At the r2SCAN+rVV10 level, Ba4InO (space group #63) shows a plasma frequency of 1.12 eV, a rms Fermi velocity of 3.09 ×10⁵ m/s, a resistivity times mean free path of 132 ×10⁻¹⁶ Ω m², a lowest plasma frequency of 0.57 eV, a highest plasma frequency of 1.36 eV and a resistivity times mean free path along best axis of 96.8 ×10⁻¹⁶ Ω m².
At the r2SCAN level, cobalt arsenide (space group #62) shows a plasma frequency of 3.88 eV, a rms Fermi velocity of 4.66 ×10⁵ m/s, a resistivity times mean free path of 15.9 ×10⁻¹⁶ Ω m², a lowest plasma frequency of 3.38 eV, a highest plasma frequency of 4.38 eV and a resistivity times mean free path along best axis of 12.3 ×10⁻¹⁶ Ω m².